At the DFT (r2SCAN) level, Rh2CdH2 [I4/mmm] shows a calculated E<sub>g</sub> of 0.00 eV.

According to r2SCAN+rVV10, Cd3I4Cl2 [Pmmn] has a formation energy with respect to competing phases of 29 meV atom⁻¹.

According to DFT (r2SCAN), YPtAl [No. 62] has a formation energy of -1.24 eV per atom.

According to phonons at Γ and the response to a field (r2SCAN+rVV10), LuCuTe2 [P3m1] (temperature: 600, bands: hse06, carriers: electrons, doping: 20) has an ε<sub>static</sub> as supplied to AMSET of 16.7 and an effective polar optical phonon energy of 18 meV.